Simulation summary

With r2SCAN shifted to the HSE06 gap, we obtain for laffittite (AgHgAsS₃) a refractive index at long wavelengths of 2.79, an electronic permittivity of 7.76, a refractive index at 589 nm of 3.12, a birefringence at long wavelengths of 0.236, a birefringence at 589 nm of 0.336 and an onset of direct absorption at 1 per μm of 2.48 eV.
With r2SCAN+rVV10, we obtain for Tl₃In₂I₅ (space group C2/m, No. 12) an energy above hull of 37 meV/atom, a cohesive energy of 2.57 eV/atom, a density of 5.90 g/cm³ and a formation energy with spin-orbit coupling of -0.549 eV/atom.
Calculations on negative charge carriers (e⁻) in BaMg₄Ge₃ (space group P4/mmm, No. 123) with r2SCAN + SOC (remark: The undoped crystal's own electrons and holes change the coefficient by 10 μV/K or more up to 10²⁰ per cm³ at 300 K, up to 10²⁰ at 600 K and up to 10²⁰ at 900 K, and the second set's often at heavier doping and lower temperature too. Those values, of which some even have their sign reversed, hang on the overlap, and on giving electrons and holes the same relaxation time. r2SCAN can close a real gap. HSE06 gives these bands no gap) yield a Seebeck coefficient at 900 K (doping 1e+18 per cm³) of 31 μV/K, a Seebeck coefficient at 900 K (doping 1e+19 per cm³) of 29 μV/K and a Seebeck coefficient at 900 K (doping 1e+21 per cm³) of -60 μV/K.
Calculations on ZrRuNiMg (space group F4̄3m, No. 216) with DFT-PBEsol yield an elastic constant C44 of 73.06 GPa, a Drude plasma energy (mean over directions) of 2.886 eV, a resistivity times mean free path, ρλ (mean over directions) of 22.60 10⁻¹⁶ Ω m², a Poisson's ratio (Hill average) of 0.318, a longitudinal speed of sound in a polycrystal of 5.568 km/s and a transverse speed of sound in a polycrystal of 2.876 km/s.
With r2SCAN shifted to the HSE06 gap, we obtain for Ag₄CdGe₂S₇ (space group Cc, No. 9) a refractive index at 589 nm (along b) of 2.75, a refractive index at 589 nm (at 36° from a) of 2.78 and a refractive index at 589 nm (at 39° from c) of 2.88.
With DFT-HSE06, we obtain for the (001) face of CaLa₂O₄ (space group Pnma, No. 62) (O termination above O and Ca, from the bulk band edges) a surface ionization energy of 6.0 eV.
With DFT-r2SCAN, we obtain for MoPd₉Ag₂ (space group P4/mmm, No. 123) a permittivity at 633 nm (ε1) of -9.2 and a permittivity at 633 nm (ε2) of 28.
With r2SCAN+rVV10 with HSE06 band edges, we obtain for orthorhombic calcium titanate (010) deposited on monoclinic bismuth dioxide (100) a valence offset (film less substrate) of 0.14 eV and a conduction offset (film less substrate) of 1.76 eV.